With r2SCAN meta-GGA, we obtain for TiFeNiAl [F-43m] a net spin moment of 0.00 Bohr magnetons per atom.

With r2SCAN meta-GGA, we obtain for LuB2C2 [P4/mbm] an average imaginary part of the interband relative permittivity (800–2500 nm) of 8.7.

With DFT (PBEsol), we obtain for MgCdZn4S6 [Cm] a calculated smallest valence-to-conduction band gap at the same k-point of 2.067 eV.

Calculations on n-type carriers in LiPF6 (lithium hexafluorophosphate) [R-3] with r²SCAN with spin–orbit coupling yield a largest ratio of power factor to scattering time at 300 K of 3.6 ×10¹⁰ W/(m K² s), a largest ratio of power factor to scattering time at 600 K of 10 ×10¹⁰ W/(m K² s) and a largest ratio of power factor to scattering time at 900 K of 18 ×10¹⁰ W/(m K² s).

With r²SCAN+rVV10, we obtain for CoVSe3 [Ama2] an average electron effective mass of 3.10 m₀.

With r²SCAN+U, we obtain for Rb2MnSnO4 [I-4] a formation enthalpy of -1.84 eV per atom.

With r2SCAN meta-GGA, we obtain for Ba9Nb2(N3)N9 [P-1] a minimum N–N interatomic distance of 1.18 Å, a nearest-neighbour bond length d(Nb–N) of 1.93 Å and a nearest-neighbour bond length d(Ba–N) of 2.52 Å.

With r²SCAN+U, we obtain for RbCr(SO4)2 [P-3] (at 300 kelvin) a cubic-to-harmonic force ratio in percent at classical thermal displacements of 13.

With r2SCAN meta-GGA, we obtain for LaTiAs [P4/nmm] an ω_p of 2.05 eV, an rms Fermi velocity ⟨v_F²⟩^(1/2) of 2.82 ×10⁵ m/s, a resistivity–mean free path product (ρλ) of 35.3 ×10⁻¹⁶ Ω m², an ω_p,min of 1.51 eV, a largest principal plasma frequency of 2.28 eV and a ρλ product along the best axis of 28.5 ×10⁻¹⁶ Ω m².

With r2SCAN meta-GGA, we obtain for La3RhSn [Amm2] an average Bader volume per La atom of 26.6 Å3, an average Bader volume per Rh atom of 29.4 Å3 and an average Bader volume per Sn atom of 45.0 Å3.

Calculations on Mg6Ga2N [Fm-3m] with WC yield a lowest zone-center optical phonon frequency (negative if imaginary) of 74.70 cm⁻¹.

Calculations on a configurationally random alloy of Ti2In0.25Ga0.75N [P63/mmc] with r2SCAN meta-GGA yield a V/N of 13.2 Å³ per atom.

Calculations on CsPu(SO4)2 [P-1] with r2SCAN meta-GGA yield a nearest-neighbour bond length d(S–O) of 1.45 Å, a nearest-neighbour bond length d(Pu–O) of 2.35 Å and a nearest-neighbour bond length d(Cs–O) of 3.16 Å.

With r2SCAN meta-GGA, we obtain for amorphous W67N33 (remark: a learned potential made the glass) a Kubo–Greenwood electrical resistivity at 300 K of 203 μΩ cm.

With r2SCAN meta-GGA, we obtain for SrNi4Sn2 [I4/mcm] an average Bader volume per Sr atom of 18.3 Å3, an average Bader volume per Ni atom of 14.4 Å3 and an average Bader volume per Sn atom of 21.4 Å3.

Calculations on a LaPd5/silicon (100) Schottky contact with r²SCAN with HSE06 band edges (remark: this method failed its lab check) yield an n-type SBH of 0.50 eV and a p-type SBH of 0.62 eV.